Compound	Space group	expt.	Method	Result
rhombohedral RbPt2Se3	R-3m	-	r²SCAN+rVV10	mass per unit volume 7.52 g/cm^3; formation energy ΔEcp relative to the most competing phases -42 meV atom⁻¹; energy of cohesion 4.26 eV atom⁻¹
BaSrCeSnO6	Pmmm	-	PBEsol	mass per unit volume 6.269 g/cm^3; average nearest-neighbor distance ⟨dNN⟩ 2.259 Å; lattice parameter along the a axis 4.275 Å; length of lattice vector b 5.987 Å; c-axis length 6.000 Å; average nearest-neighbor distance around Ba (CN = 12) 3.018 Å
Co6AsP2	Amm2	-	r2SCAN	mass per unit volume 8.10 g/cm^3; formation energy ΔEcp relative to the most competing phases 121 meV atom⁻¹; energy of cohesion 4.45 eV atom⁻¹; D(EF) 0.53 per eV per atom
monoclinic TaSeS	P21/m	-	r2SCAN	mass per unit volume 7.33 g/cm^3; formation energy ΔEcp relative to the most competing phases 26 meV atom⁻¹; energy of cohesion 5.52 eV atom⁻¹; D(EF) 0.50 per eV per atom
tetragonal FeBi2	I4/mcm	-	r2SCAN	mass per unit volume 10.98 g/cm^3; formation energy ΔEcp relative to the most competing phases 360 meV atom⁻¹; energy of cohesion 2.72 eV atom⁻¹; D(EF) 0.50 per eV per atom
Be3BC	R-3m	-	r2SCAN	mass per unit volume 2.42 g/cm^3; energy of cohesion 5.13 eV atom⁻¹; D(EF) 0.02 per eV per atom
trigonal La2TeI2	P-3m1	-	r²SCAN+rVV10	mass per unit volume 5.66 g/cm^3; energy of cohesion 4.51 eV atom⁻¹; D(EF) 0.544 per eV per atom
Sr4Ru3O12	R-3	-	r2SCAN	mass per unit volume 5.93 g/cm^3; formation energy ΔEcp relative to the most competing phases -3 meV atom⁻¹; energy of cohesion 5.23 eV atom⁻¹; D(EF) 0.37 per eV per atom
CaMgGe	Pnma	-	r2SCAN	mass per unit volume 3.28 g/cm^3; energy of cohesion 3.22 eV atom⁻¹
hexagonal Tm2Cu3Be	P63/mmc	-	r2SCAN	mass per unit volume 9.55 g/cm^3; formation energy ΔEcp relative to the most competing phases 75 meV atom⁻¹; D(EF) 0.56 per eV per atom
orthorhombic KAg3O2	Ibam	-	r2SCAN	mass per unit volume 6.03 g/cm^3; formation energy ΔEcp relative to the most competing phases 16 meV atom⁻¹; energy of cohesion 3.03 eV atom⁻¹
BiBeHBO4(OH)	P1	-	r2SCAN	mass per unit volume 5.45 g/cm^3; formation energy ΔEcp relative to the most competing phases 44 meV atom⁻¹; energy of cohesion 4.98 eV atom⁻¹
tetragonal CeCoGe	P4/nmm	-	r2SCAN	mass per unit volume 7.68 g/cm^3; formation energy ΔEcp relative to the most competing phases 9 meV atom⁻¹; energy of cohesion 4.78 eV atom⁻¹; D(EF) 1.23 per eV per atom
monoclinic InSbBr6	C2	-	vdW-DF-cx	mass per unit volume 4.53 g/cm^3; formation energy ΔEcp relative to the most competing phases 4 meV atom⁻¹
tetragonal ZrRu2P2	I4/mmm	-	r2SCAN	mass per unit volume 8.08 g/cm^3; energy of cohesion 5.94 eV atom⁻¹; D(EF) 0.336 per eV per atom
alpha-ZnP2O6	-	ZnP2O6 (amorphous): density 2.88 g/cm³ (melt-quenched glass)	r2SCAN	mass per unit volume 3.63 g/cm^3; formation energy ΔEcp relative to the most competing phases -37 meV atom⁻¹; energy of cohesion 5.03 eV atom⁻¹